Simulation summary

DFT-r2SCAN predicts that KLaWH9 [P-6m2] has a density of 4.34 g/cm³, an energy above competing phases of 31 meV/atom, a cohesive energy of 3.10 eV/atom and a states at Fermi level of 0.09 per eV per atom.
r²SCAN+U predicts that KFeO3 [P63/mmc, #194] has a density of 3.41 g/cm³ and an energy above competing phases of 132 meV/atom.
r²SCAN+rVV10 gives CaRuSn [P4/nmm, #129] a density of 6.15 g/cm³, an energy above competing phases of 69 meV/atom, a cohesive energy of 4.57 eV/atom and a states at Fermi level of 0.32 per eV per atom.
r²SCAN+rVV10 gives AsCl3 [P212121, #19] a density of 2.75 g/cm³, an energy above competing phases of -171 meV/atom and a cohesive energy of 2.65 eV/atom.